Simulation summary

Within DFT (PBEsol), monoclinic FrAgCu₂Se₂ [C2/m, #12] ((010) in-plane biaxial strain of +2%) is found to have a static dielectric constant of 8.

Within DFT (PBEsol), monoclinic NaLa₂TaO₆ [P2₁/c, #14] ((010) in-plane biaxial strain of -1.6%) is found to have a static dielectric constant of 26.

hexagonal lithium niobite (LiNbO₂) [P6₃/mmc, #194] was studied in DFT (r2SCAN), where its static dielectric constant equals 15.

orthorhombic LaY₃V₄O₁₆ [C222, #21] was studied in DFT (r2SCAN), where its static dielectric constant equals 12.

K3Ta3O6(BO3)2 [P-62m] was studied in r²SCANh, where its static dielectric constant equals 40.

Within DFT (r2SCAN), rhombohedral ThOsH₆ [R3̄m, #166] ((101̄0) in-plane biaxial strain of +2%) is found to have a static dielectric constant of 57.

tetragonal SnZn₄Se₅ [I4̄, #82] was studied in DFT (PBEsol), where its static dielectric constant equals 13.

Within PBEsol+D3(BJ), cubic Mg₆PbO₈ [Fm3̄m, #225] is found to have a static dielectric constant of 11.